Computed values

With HSE06, we obtain for the O(1s) photoemission peak of SrO₂ [No. 62] a binding energy from the valence band top of 529.15 eV.
Calculations on the Ta 4f core level of sulvanite-type Cu3TaS4 [P-43m] (reference: tantalum, in space group 229) with r²SCAN yield a binding energy from the valence band top of 23.36 eV, a binding energy shift of 1.76 eV, an initial state part of the shift of 0.82 eV and a screening part of the shift of 0.94 eV.
With HSE06, we obtain for the O 1s core level of YSc3O6 [Ia-3] a binding energy from the valence band top of 526.23 eV.
Calculations on the Si(2p3/2) photoemission peak of γ-Y₂Si₂O₇ [No. 14] with HSE06 yield a binding energy from the valence band top of 98.33 eV.
With HSE06, we obtain for the O(1s) photoemission peak of La₃YO₆ [No. 206] a binding energy from the valence band top of 525.96 eV.
Calculations on the Ta 4f7/2 core level of TaV2O6 [Amm2] with HSE06 yield a binding energy from the valence band top of 24.47 eV.
Calculations on the Sc(2p3/2) photoemission peak of MgScGaS₄ [No. 62] with HSE06 yield a binding energy from the valence band top of 399.14 eV.
With HSE06, we obtain for the Zr(3d5/2) photoemission peak of lakargiite (CaZrO₃) a binding energy from the valence band top of 177.35 eV.
With r²SCAN, we obtain for the Hf 4f core level of Sr4Hf3O10 [I4/mmm] (reference: hafnium, in space group 194) a binding energy from the valence band top of 13.50 eV, a binding energy shift of -0.70 eV, an initial state part of the shift of -2.77 eV and a screening part of the shift of 2.07 eV.
With r²SCAN, we obtain for the O(1s) photoemission peak of SrV₂O₆ [No. 62] (reference: IrO2, in space group 136) a binding energy from the valence band top of 527.70 eV, a binding energy shift of -2.30 eV, an initial state part of the shift of -3.44 eV and a screening part of the shift of 1.13 eV.
With HSE06, we obtain for the O(1s) photoemission peak of delafossite AgRhO₂ a binding energy from the valence band top of 528.28 eV.
Calculations on the Ta 4f core level of wolframite InTaO4 [P2/c] (reference: tantalum, in space group 229) with r²SCAN yield a binding energy from the valence band top of 23.37 eV, a binding energy shift of 1.77 eV, an initial state part of the shift of -0.13 eV and a screening part of the shift of 1.91 eV.
Calculations on the Ge 3d5/2 core level of alpha-quartz GeO2 [P3121] with HSE06 yield a binding energy from the valence band top of 28.02 eV.
With HSE06, we obtain for the Zr(3d5/2) photoemission peak of ZrVO₄ [No. 13] a binding energy from the valence band top of 179.19 eV.
With HSE06, we obtain for the Mo(3d5/2) photoemission peak of Y₂MoO₆ [No. 15] a binding energy from the valence band top of 229.66 eV.
Calculations on the O(1s) photoemission peak of low quartz (SiO₂) with HSE06 yield a binding energy from the valence band top of 527.84 eV.
Calculations on the Ca 2p3/2 core level of CaMoO3 [Pnma] with r2SCAN+U yield a binding energy from the valence band top of 347.53 eV.
Calculations on the Se 3d5/2 core level of Cd8Te7Se [F-43m] with HSE06 yield a binding energy from the valence band top of 52.70 eV.
Calculations on the Sr(3d) photoemission peak of SrCuO₂ [No. 63] (reference: strontium, in space group 225) with r²SCAN yield a binding energy from the valence band top of 132.09 eV, a binding energy shift of -2.11 eV, an initial state part of the shift of -3.49 eV and a screening part of the shift of 1.39 eV.
Calculations on the Sc(2p3/2) photoemission peak of Sc₃AlO₆ [No. 148] with HSE06 yield a binding energy from the valence band top of 397.59 eV.
Calculations on the Ba(3d) photoemission peak of orthorhombic perovskite BaTiO₃ (reference: barium, in space group 229) with r²SCAN yield a binding energy from the valence band top of 777.27 eV, a binding energy shift of -3.23 eV, an initial state part of the shift of -4.99 eV and a screening part of the shift of 1.75 eV.
With r²SCAN, we obtain for the P 2p core level of TaO(PO4) [Pnma] (reference: CoP, in space group 62) a binding energy from the valence band top of 131.34 eV, a binding energy shift of 1.84 eV, an initial state part of the shift of -0.73 eV and a screening part of the shift of 2.57 eV.
With r²SCAN, we obtain for the Se(3d) photoemission peak of WMoSe₄ [No. 187] (reference: 2H-NbSe2, in space group 194) a binding energy from the valence band top of 54.10 eV, a binding energy shift of 1.00 eV, an initial state part of the shift of 0.64 eV and a screening part of the shift of 0.37 eV.
Calculations on the Ge(3d5/2) photoemission peak of Bi₂GeTe₄ [No. 166] with HSE06 yield a binding energy from the valence band top of 29.14 eV.